Within PET-OMAD-S (machine-learned potential), Sn₂GeSi (R3m, #160) is found to have a cell volume (hexagonal axes) of 332.5 Å³ and a number of formula units Z of 3.